DFT results

DFT-r2SCAN gives Cr1 Mg1 Zr1 in P4/nmm, #129 an abs(CQ) for Zr of 13.7 MHz, a highest Zr NQR frequency of 4.12 MHz, a principal EFG component Vzz at the Cr site of -0.96 ×10²¹ V/m², an electric field gradient asymmetry η at the chromium nucleus of 0.00, an abs(CQ) for Cr of 3.48 MHz and a highest Cr NQR frequency of 1.74 MHz. r²SCAN+SOC predicts that Ni6 Rh1 W1 in I4/mmm, #139 has a magnetic moment of 0.25 μB/atom. PBEsol+SOC predicts that ZrTiNbN3 in P3m1 has a mean density of states in a window of roughly ±0.2 eV centred on EF of 0.407 states/eV per atom. r²SCAN with HSE06 band edges predicts that Cl_O in Ge1 O8 Y4 in Pnma, #62 (site 4c at 0.12 0.25 0.78, in the growth that favours it most) has a defect formation enthalpy with the Fermi energy at midgap of 2.18 eV. DFT-r2SCAN gives Nb1 Ta1 Ti1 in P3m1, #156 a shear modulus of 50.2 GPa, an elastic modulus (E) of 136 GPa, a Poisson's ratio ν of 0.35, a density of 10 g/cm3 and a B of 152 GPa. SevenNet-0+D3(BJ) (machine-learned potential) gives Cl6 Cu2 Te1 in R-3, #148 a formation energy per atom of -0.64 eV/atom. PBEsol+DMFT gives paramontroseite VO2 in Pnma a largest persistent d-electron local moment in the paramagnet of 0.709 Bohr magnetons, a max. instantaneous d moment of 1.587 Bohr magnetons and a m*/m_band of 2.121. r²SCAN+rVV10 gives C12H9Ag3As2N2O12 in P-1, #2 a volume of 11.1 Å³/atom. r²SCAN+rVV10 predicts that Bi2 Cs1 K3 Na2 in P3m1, #156 has a minimum sodium–bismuth bond distance d_min of 3.31 Å, a minimum potassium–bismuth bond distance d_min of 3.69 Å, a first-neighbor distance r(K–K) of 3.70 Å, a minimum potassium–sodium bond distance d_min of 3.70 Å and a minimum cesium–potassium bond distance d_min of 3.83 Å. DFT-HSE06 predicts that As2 Br9 Rb3 in P-3m1, #164 has a calculated band gap Eg of 2.45 eV. DFT-r2SCAN predicts that Ba3 P6 Si4 in P21/m, #11 (at 300 K) has an upper cut-off frequency enclosing 50% of the integrated spectral thermal conductivity κ(ω) of 44 1/cm and an upper cut-off frequency enclosing 90% of the integrated spectral thermal conductivity κ(ω) of 337 1/cm. DFT-r2SCAN gives CaZn2TeO6 in R3 a largest linear electro-optic coefficient of 2.68 pm/V, a maximum n³r of 19.6 pm/V and a largest n³r divided by the dielectric constant along the field of 1.23 pm/V. DFT-r2SCAN predicts that Pd1 Sc6 Si2 in P-62m, #189 has a ρλ product along the least favorable axis of 75.5 ×10⁻¹⁶ Ω m² and a current spin polarization of 20 %. r²SCAN+rVV10 gives Ba2 Se4 V1 in P21/m, #11 a ∂Eg/∂p of -20.6 meV/GPa, a calculated band-gap deformation potential dE_g/d ln V of 0.58 eV, a calculated rate of change of the minimum vertical gap with the natural logarithm of volume of 0.82 eV, a d ln M/d ln V of 0.06 and a B of 28.2 GPa. DFT-r2SCAN gives Ce1 Cu3 F12 Rb2 in Cm, #8 a magnetic moment of 0.06 μB/atom. r²SCAN+U predicts that huntite-type LaFe3(BO3)4 (at 600 K) has a lattice thermal conductivity (κl) along [100] of 2.4 W m-1 K-1, a κL along b of 2.4 W m-1 K-1 and a lattice thermal conductivity along the c axis of 2.0 W m-1 K-1.